DFT results

Task: estimate the rev-vdW-DF2 result for Fe<sub>3</sub>InSn<sub>2</sub> (P6/mmm) (remark: not the ground state).
Answer: net magnetic moment μ 0.85 μB per atom